First-principles data

crystal & space group & functional & remark & net magnetic moment [μB/formula unit] \\
\hline
TbTi2Ga4 intermetallic & I4/mmm, No. 139 & GGA-PBEsol & 4f moments left out & 0.00 \\
dialuminum triselenide (Al2Se3) & Cc, No. 9 & HSEsol & - & 0.00 \\
zirconium niobium nitride ZrNbN2 & P4/mmm, No. 123 & r²SCAN & - & 0.00 \\
Hf3GeN & Cmcm & r²SCAN & - & 0.00 \\
Li3LaBi2Te2O12 & I41/acd & r²SCAN & - & 0.00 \\
Ga1 Ge1 P1 Sr2 & P2_1/m, No. 11 & r²SCAN+rVV10 & - & 0.00 \\
defect chalcopyrite cadmium indium telluride & I-4, No. 82 & r²SCAN & - & 0.00 \\
Mn2 O6 Sb1 Sc1 & Fm-3m, No. 225 & GGA-PBE & not the ground state & 10.0 \\